- tantalum molybdenum oxide TaMo₂O₆ (space group P4₂nm): r2SCAN+U volume 11.8 Å³ per atom
- nickel aluminum antimonide Ni₁₅AlSb₄ (space group P4/mmm): DFT-r2SCAN shortest Ni–Al bond length 2.50 angstrom, minimum Ni–Ni interatomic distance 2.50 angstrom, shortest Ni–Sb bond length 2.58 angstrom
- hafnium tantalum nitride HfTaN₃ (space group Pnma), (101)-oriented surface: DFT-r2SCAN surface formation energy 0.85 J m⁻²
- C₂₀H₁₄F₄I₂N₂O₄ (space group P1̄): r2SCAN+rVV10 11 component of the elastic stiffness tensor in Voigt notation 13.5 GPa, 12 component of the elastic stiffness tensor in Voigt notation 8.2 GPa, 13 component of the elastic stiffness tensor in Voigt notation 8.8 GPa, 22 component of the elastic stiffness tensor in Voigt notation 12.5 GPa, 23 component of the elastic stiffness tensor in Voigt notation 11.7 GPa, 33 component of the elastic stiffness tensor in Voigt notation 34.9 GPa
- LaO2 (space group C2/m): DFT-HSE06 calculated electronic band gap 5.43 eV
- KBa₄Sb₃O (space group I4/mcm): HSE06 + SOC thermopower of the undoped material at 900 K assuming DOS-proportional scattering -786 μV K⁻¹
- nickel palladium arsenide NiPd₅As₄ (space group C2/m): DFT-r2SCAN number of 4p electrons per arsenic atom in filled states 3.4, DOS-weighted average of E − EF over occupied As 4p states -4.25 eV
- Ag₃PSe₄ (space group Pmn2₁), As dopant on a Se site, 4b (0.23, 0.64, 0.5): r2SCAN with HSE06 band edges (remark: further charges may be stable) no-phonon line energy for hole trapping by the defect in charge state -1 0.82 eV, reorganization energy for hole capture by the q = -1 defect 0.15 eV, mean phonon energy ħω for hole capture at q = -1 32 meV, classical barrier for nonradiative hole capture in charge state -1 0.72 eV, luminescence band maximum for radiative capture of a hole by the defect with charge -1 0.67 eV, full width at half maximum of the emission band at 300 K for hole capture at charge -1 0.22 eV